DFT results

Crystal; Symmetry; Method; Result
BiCa2O6Sc; No. 14; r2SCAN meta-GGA; "percent expansion of the a axis for 1% volume expansion 0.35; axial strain εb (%) at a volume strain of 1% 0.28; percent change in lattice parameter c per 1% change in volume 0.37"
Ta2S3; P6322; r2SCAN meta-GGA; "percent expansion of the a axis for 1% volume expansion 0.32; percent change in lattice parameter c per 1% change in volume 0.36"
KNaO5PrTa; No. 129; r2SCAN meta-GGA; "percent expansion of the a axis for 1% volume expansion 0.25; percent change in lattice parameter c per 1% change in volume 0.49"
Ba2MnO3; No. 15; r²SCAN+U; "percent expansion of the a axis for 1% volume expansion 0.62; axial strain εb (%) at a volume strain of 1% 0.19; percent change in lattice parameter c per 1% change in volume 0.18"
shandite-type Co3InS2Sn; -; r2SCAN meta-GGA; "percent expansion of the a axis for 1% volume expansion 0.29; percent change in lattice parameter c per 1% change in volume 0.42"
NbO4Si; No. 141; r2SCAN meta-GGA; "percent expansion of the a axis for 1% volume expansion 0.42; percent change in lattice parameter c per 1% change in volume 0.16"
NiGe2; Cmce; r2SCAN meta-GGA; "percent expansion of the a axis for 1% volume expansion 0.39; axial strain εb (%) at a volume strain of 1% 0.29; percent change in lattice parameter c per 1% change in volume 0.32"
Pd3S2; No. 155; r2SCAN meta-GGA; "percent expansion of the a axis for 1% volume expansion 0.32; percent change in lattice parameter c per 1% change in volume 0.37"
orthorhombic O3PrSc; -; r2SCAN meta-GGA; "percent expansion of the a axis for 1% volume expansion 0.33; axial strain εb (%) at a volume strain of 1% 0.37; percent change in lattice parameter c per 1% change in volume 0.29"
Fe3AlC; R-3m; r2SCAN meta-GGA; "percent expansion of the a axis for 1% volume expansion 0.28; percent change in lattice parameter c per 1% change in volume 0.43"
ordered Mg0.25Zn0.75Se; No. 121; r2SCAN meta-GGA; "percent expansion of the a axis for 1% volume expansion 0.34; percent change in lattice parameter c per 1% change in volume 0.32"
Ag2Ga2S3Te; No. 5; r2SCAN meta-GGA; "percent expansion of the a axis for 1% volume expansion 0.39; axial strain εb (%) at a volume strain of 1% 0.39; percent change in lattice parameter c per 1% change in volume 0.19"
BaNiSn3; I4mm; r2SCAN meta-GGA; "percent expansion of the a axis for 1% volume expansion 0.33; percent change in lattice parameter c per 1% change in volume 0.34"
B3CoV; No. 63; r2SCAN meta-GGA; "percent expansion of the a axis for 1% volume expansion 0.40; axial strain εb (%) at a volume strain of 1% 0.28; percent change in lattice parameter c per 1% change in volume 0.31"
chalcopyrite AgAlS2; No. 122; r2SCAN meta-GGA; "percent expansion of the a axis for 1% volume expansion 0.29; percent change in lattice parameter c per 1% change in volume 0.42"
FeGa2S4; No. 121; r2SCAN meta-GGA; "percent expansion of the a axis for 1% volume expansion 0.29; percent change in lattice parameter c per 1% change in volume 0.41"
BNi2; No. 140; r2SCAN meta-GGA; "percent expansion of the a axis for 1% volume expansion 0.29; percent change in lattice parameter c per 1% change in volume 0.41"
ZnSiF6; R-3; r2SCAN meta-GGA; "percent expansion of the a axis for 1% volume expansion 0.51; percent change in lattice parameter c per 1% change in volume -0.01"
GeP3; No. 166; r²SCAN+rVV10; "percent expansion of the a axis for 1% volume expansion 0.16; percent change in lattice parameter c per 1% change in volume 0.68"
B27-BTi; -; r2SCAN meta-GGA; "percent expansion of the a axis for 1% volume expansion 0.33; axial strain εb (%) at a volume strain of 1% 0.30; percent change in lattice parameter c per 1% change in volume 0.37"
CdI2-type Se2Sn; -; r²SCAN+rVV10; "percent expansion of the a axis for 1% volume expansion 0.10; percent change in lattice parameter c per 1% change in volume 0.80"
α-GeO3Sr; -; r2SCAN meta-GGA; "percent expansion of the a axis for 1% volume expansion 0.44; axial strain εb (%) at a volume strain of 1% 0.46; percent change in lattice parameter c per 1% change in volume 0.14"
γ-B3BiO6; -; r2SCAN meta-GGA; "percent expansion of the a axis for 1% volume expansion 0.31; axial strain εb (%) at a volume strain of 1% 0.27; percent change in lattice parameter c per 1% change in volume 0.41"
δ′-O3SiSr; No. 14; r2SCAN meta-GGA; "percent expansion of the a axis for 1% volume expansion 0.28; axial strain εb (%) at a volume strain of 1% 0.39; percent change in lattice parameter c per 1% change in volume 0.25"
low-temperature tetragonal La2NiO4; -; r²SCAN+U; "percent expansion of the a axis for 1% volume expansion 0.41; percent change in lattice parameter c per 1% change in volume 0.19"
cristobalite-type AsBO4; No. 82; r2SCAN meta-GGA; "percent expansion of the a axis for 1% volume expansion 0.46; percent change in lattice parameter c per 1% change in volume 0.08"
SrAs3; C2/m; r²SCAN+rVV10; "percent expansion of the a axis for 1% volume expansion 0.26; axial strain εb (%) at a volume strain of 1% 0.32; percent change in lattice parameter c per 1% change in volume 0.43"
I2K4O9; No. 194; r2SCAN meta-GGA; "percent expansion of the a axis for 1% volume expansion 0.19; percent change in lattice parameter c per 1% change in volume 0.62"
CsF6GeNa; No. 57; r2SCAN meta-GGA; "percent expansion of the a axis for 1% volume expansion 0.13; axial strain εb (%) at a volume strain of 1% 0.53; percent change in lattice parameter c per 1% change in volume 0.33"
F6RhZn; No. 148; r2SCAN meta-GGA; "percent expansion of the a axis for 1% volume expansion 0.51; percent change in lattice parameter c per 1% change in volume -0.02"
Cu2ZnSiSe3S; Cm; r2SCAN meta-GGA; "percent expansion of the a axis for 1% volume expansion 0.34; axial strain εb (%) at a volume strain of 1% 0.32; percent change in lattice parameter c per 1% change in volume 0.33"
witherite (BaCO3); Pnma; r2SCAN meta-GGA; "percent expansion of the a axis for 1% volume expansion 0.72; axial strain εb (%) at a volume strain of 1% 0.14; percent change in lattice parameter c per 1% change in volume 0.14"